Manganese substituting for molybdenum (Mn_Mo) in MoPt3 [P4/mmm] (1 out of 9) was studied in OFR2 (remark: doubtful: it includes the strain energy of another functional's geometry), where its substitution energy E_sub equals 0.13 eV.

Tantalum substituting for molybdenum (Ta_Mo) in V7Mo [R-3m] (1 out of 4) was studied in HSE06 (remark: doubtful: it relaxed to a cell whose proportions differ from the given one's by over 8%), where its substitution energy E_sub equals 0.62 eV.

Ge substituting for P in SrHfP2O8 [C2/m] (1 in 6) was studied in PET-OMat-S (machine-learned potential), where its substitution energy E_sub equals 4.36 eV.

Bismuth substituting for tin (Bi_Sn) (site 3 of 3) in TiSn3S4Se4 [Pm] (1 out of 6) was studied in PET-OMAD-S (machine-learned potential) (remark: doubtful: it includes the strain energy of another functional's geometry), where its substitution energy E_sub equals 1.08 eV.

Fluorine substituting for nitrogen (F_N) in LaRh2Si2N [I4/mmm] (1 out of 5) was studied in HSE06 (remark: doubtful: it includes the strain energy of another functional's geometry), where its substitution energy E_sub equals -1.08 eV.

Vanadium substituting for tantalum (next to 2 Mo, 2 Ta and 4 W) in Ta3W3Mo2 [Amm2] (1 out of 12) was studied in HSE06, where its substitution energy E_sub equals 0.08 eV.

Zinc substituting for nickel (Zn_Ni) in L12 Ni3Si (1 out of 24) was studied in r²SCAN+rVV10, where its substitution energy E_sub equals 0.41 eV.

Potassium substituting for yttrium (K_Y) in YB6 [Pm-3m] (1 out of 4) was studied in SevenNet-l3i5 (machine-learned potential), where its substitution energy E_sub equals 1.66 eV.